Calculated properties

Sr2Pd4As3 (#119) by mBEEF → conventional cell volume 370.8 Å³, number of formula units Z 2
Co2SnAs (#14) by DFT (r2SCAN) → conventional cell volume (16 atoms) 233.8 Å³
LiIn(CO3)2 (C2/c) by hybrid DFT (HSE06) → conventional cell volume (40 atoms) 433.2 Å³
SrPdNi4 (#187) by PET-OMat-S (machine-learned potential) → cell volume 92.49 Å³, number of atoms in the cell 6
RhIr5 (Cmmm) by DFT (r2SCAN) → unit cell volume (Z = 2) 169.4 Å³, volume per atom 14.12 Å³
Ni2AuAg (#225) by DFT (r2SCAN) → unit cell volume (Z = 4) 221.3 Å³
Sr2TiSnO6 (#123) by rVV10 → unit-cell volume (10 atoms) 131.2 Å³
MgLi6Zn (#123) by DFT (r2SCAN) → cell volume 143.5 Å³, number of formula units Z 1, volume per atom 17.93 Å³
ordered Sn0.2Si0.8C (#156) by DFT (r2SCAN) → volume of the conventional unit cell (10 atoms) 114.1 Å³, volume per atom 11.41 Å³
CuV2Se4 (#227) by DFT (r2SCAN) → cell volume V 1127 Å³, number of atoms in the cell 56
Ti2SnSSe5 (#156) by r2SCAN+D3(BJ) → unit cell volume 206.6 Å³, number of formula units Z 1
InGaB2As4 (#8) by DFT (PBEsol) → cell volume V 300.4 Å³, number of formula units Z 2